Calculated properties

Within PET-MAD-S 1.6 (machine-learned potential), Al2GaInN4 (I-4) is found to have a ΔH$_{f}$ of -0.99 eV/atom.
CsCl-type PdIn was studied in DFT-PBEsol, where its bulk modulus B$_{0}$ equals 136 GPa.
KTa$_{3}$O$_{5}$F$_{6}$ (P$\bar{6}$2m) was studied in DFT-r2SCAN, where its volume equals 15.7 Å³ per atom.
As measured, unstrained CaCO3 (calcite, R-3c) has a density of 2.71 g/cm³ (298 K). As measured, unstrained CaCO3 (trigonal, R-3c) has a = 4.99, c = 17.002 Å. calcite calcium carbonate (R$\bar{3}$c) (+0.8% (0001) biaxial strain) was studied in DFT-PBEsol, where its unit-cell edge length a equals 5.047 Å, its unit-cell edge length c equals 16.67 Å, its mass density equals 2.712 g/cc, its average nearest-neighbour interatomic distance equals 1.508 Å, its shortest O–neighbor distance in the first coordination shell equals 1.295 Å and its longest O bond length in the first coordination shell equals 1.295 Å.
Within GFN1-xTB (tight binding), ZrS (zirconium monosulfide) (P4/nmm) (+4.5% shear, axes [100] and [001]) (remark: doubtful: the cells may differ in a second way, such as a distortion that only some of them made, so their differences needn't come from the stated change) is found to have a DOS within ~0.2 eV of E$_{F}$ of 2.702 states/eV per atom, a mean Fermi velocity ⟨v$_{F}$⟩ of 0.757 10⁵ m/s, an E$_{strain}$ of -19.01 meV/atom and a shear stress of -2.031 GPa.
LiYPd$_{2}$ (Fm$\bar{3}$m) was studied in DFT-PBE, where its magnetic moment equals 0.00 Bohr magnetons per atom.
Within HSEsol, MgBe4TeSe4 (P21) is found to have a calculated minimum direct band gap of 3.96 eV, a calculated band-gap energy (incl. SOC) of 3.65 eV, a mass density of 4.32 g/cc and a decomposition energy (negative if stable) of 48 meV/atom.
Within DFT-r2SCAN, CrMo(PO$_{4}$)$_{2}$ (C2/m) is found to have a magnetic moment of 0.00 Bohr magnetons per atom.